Simulation summary

In the lab, Cu2LaSi2 (I4/mmm) shows a Sommerfeld coefficient of 4 mJ/(mol K²) (ThCr2Si2 type, approximate). Within r²SCAN with the coupling to phonons, Cu2LaSi2 in I4/mmm is found to have a γ (r2SCAN) of 4.32 mJ/(mol K²). Experiment gives BaPtSi3 (I4mm) a Sommerfeld coefficient of 5.7 mJ/(mol K²) (BaNiSn3 type, heat capacity). BaPtSi3 in I4mm was studied in r²SCAN with the coupling to phonons, where its γ (r2SCAN) equals 6.00 mJ/(mol K²).